{"compound": "La8Al2Sn", "space_group": "Immm", "method": "DFT-r2SCAN", "La 5d partial density of states at the Fermi level per eV per La atom": 1.12, "La 4f partial density of states at the Fermi level per eV per La atom": 0.13, "Al 3p partial density of states at the Fermi level per eV per Al atom": 0.38, "Sn 5s partial density of states at the Fermi level per eV per Sn atom": 0.035, "Sn 5p partial density of states at the Fermi level per eV per Sn atom": 0.32}
{"compound": "TaNi₇As₂", "space_group": "#139", "method": "DFT-r2SCAN", "real part of the relative permittivity at 633 nm": -5.2, "imaginary part of the dielectric function at 633 nm": 26}
{"compound": "C11b TaNi₂", "method": "PBEsol with spin–orbit coupling", "ħω_max [meV]": 34}
{"compound": "MgAl₂GeO₆", "space_group": "#164", "system": "biaxial ε_∥ = -0.8%, (0001) plane", "method": "PET-OMAD-S+D3(BJ) (machine-learned potential)", "mean atomic volume [A^3/atom]": 10.3}
{"compound": "Fe₂SiO₄", "space_group": "#148", "method": "r2SCAN+U", "vibrational Helmholtz free energy at 50 K [meV atom⁻¹]": 76, "vibrational Helmholtz free energy at 100 K [meV atom⁻¹]": 75, "vibrational Helmholtz free energy at 200 K [meV atom⁻¹]": 68, "vibrational Helmholtz free energy at 298 K [meV atom⁻¹]": 55, "vibrational Helmholtz free energy at 600 K [meV atom⁻¹]": -21, "vibrational Helmholtz free energy at 1000 K [meV atom⁻¹]": -176}
{"compound": "Y₂ZrZn₃", "space_group": "#164", "method": "DFT-r2SCAN", "average Bader volume of Y [Å³]": 16.8, "average Bader volume of Zr [Å³]": 19.9, "average Bader volume of Zn [Å³]": 24.5}
{"compound": "ZrO₂(110) [Pca2₁] covered by LaAlO₃(110) [Pm-3m]", "method": "r2SCAN+rVV10", "W_sep [J/m^2]": 2.18, "d_min (film–substrate) [Å]": 2.07, "interface dipole barrier [eV]": 1.05}
{"compound": "alpha-HgI₂", "space_group": "#137", "method": "r2SCAN+rVV10", "root-mean-square displacement of mercury along the c axis at 298 K [Å]": 0.220, "rms displacement of Hg perpendicular to c at 298 K [Å]": 0.208, "root-mean-square displacement of iodine along the c axis at 298 K [Å]": 0.184, "rms displacement of I perpendicular to c at 298 K [Å]": 0.212}
{"compound": "Eu₇Cl₂F₁₂", "space_group": "#174", "method": "DFT-HSE06", "electronic contribution to the dielectric constant": 2.79, "index of refraction (n)": 1.67, "n_max − n_min": 0.009, "below-bandgap Fresnel reflectance": 0.063, "electronic polarizability α_e [Å³ per formula unit]": 30.0}
{"compound": "Co₄Pt", "space_group": "#87", "method": "DFT-r2SCAN", "elastic stiffness constant C16 [GPa]": -32.5}
{"compound": "IF3", "space_group": "Cmc21", "method": "rVV10", "minimum optical phonon frequency ω_min at the Γ point (imaginary modes negative) [cm⁻¹]": 24.04}
{"compound": "MoTeO₆", "space_group": "#148", "system": "niobium replacing molybdenum (Nb_Mo)", "method": "r2SCAN with HSE06 band edges", "charge-state transition level (1-/3+) referenced to the VBM [eV]": 1.00, "charge-state transition level (1-/3+) under the CBM [eV]": 1.87}